First-principles data

According to r²SCAN, Y$_2$Ni$_3$CuAs$_4$ (yttrium nickel copper arsenide) [#115] has a mean imaginary dielectric constant ε₂ due to interband transitions at wavelengths of 800 to 2500 nm of 31. According to r²SCAN, HfV$_2$Ru$_5$B$_2$ (hafnium vanadium ruthenium boride) [#127] has a 2p orbital population per B atom (occupied states) of 2.4 and an occupied B 2p band centre relative to E$_F$ of -4.47 eV.